tetragonal HgZn10Tl (I4_1/amd) by anisotropic Eliashberg theory in r2SCAN → T_c (anisotropic Eliashberg, r2SCAN) 0.7 K
trigonal Zr5TiN6 (P-3m1) by anisotropic Eliashberg theory in r2SCAN → T_c (anisotropic Eliashberg, r2SCAN) 13.5 K
Sc6CN2 (C2/m) by anisotropic Eliashberg theory in r2SCAN → T_c (anisotropic Eliashberg, r2SCAN) 0.0 K
orthorhombic ZrNb2Ge6 (C222) by anisotropic Eliashberg theory in r2SCAN → T_c (anisotropic Eliashberg, r2SCAN) 0.0 K